DFT results

According to AM05, Ru<sub>2</sub>MoTi in #123 has a volume of the unit cell (4 atoms) of 56.75 Å³.

According to r2SCAN, Ru<sub>4</sub>Co<sub>3</sub>RbO<sub>12</sub> in #204 has a volume of the unit cell of 413.2 Å³ and a number of atoms in the cell of 40.